Calculated properties

crystal  system  theory  remark  interface segregation energy E_seg with respect to bulk Si [eV]  dopant energy at the interface relative to that in bulk NiSi2 [eV]  dopant energy difference (NiSi2 interior minus Si interior) [eV]  n-SBH shift relative to the undoped interface [eV]
Al in place of Si at the interface of NiSi2(111) on Si(111), type A  1.95×10¹⁴ per cm²  DFT-HSE06  an idealized interface; the same calculation in r2SCAN failed its lab check  -1.75  0.48  -2.23  0.13